DFT results

formula & symmetry & functional & shear modulus of elasticity [GPa] & Young modulus [GPa] & lateral contraction ratio ν & crystal density [g cm⁻³] & K [GPa] & universal elastic anisotropy (AU) \\
\hline
YSe3 & C2 & r2SCAN+rVV10 & 14.5 & 38.2 & 0.32 & 4.96 & 33.7 & 3.5 \\